Within r2SCAN+rVV10, NaCaNpCl<sub>6</sub> (P-31c, no. 163) is found to have a cell volume of 505.3 Å³ and a number of atoms in the cell of 18.
Within PET-OMAD-S (machine-learned potential), Pb5HgSeTe5 (P3m1) is found to have a cell volume of 377.8 Å³ and a number of formula units Z of 1.
CuAu-I ordered In<sub>0.5</sub>Ga<sub>0.5</sub>As (P-4m2, no. 115) was studied in DFT (PBEsol), where its cell volume (4 atoms) equals 102.0 Å³ and its volume per atom equals 25.51 Å³.
Ce2Cl3Br3 (Pm, No. 6) was studied in DFT (PBE), where its cell volume equals 232.6 Å³ and its number of atoms in the cell equals 8.